DFT-HSE06 predicts that C$_{13}$H$_{10}$O$_3$ (P$\bar{1}$, triclinic) has a computed band gap E$_g$ of 3.73 eV.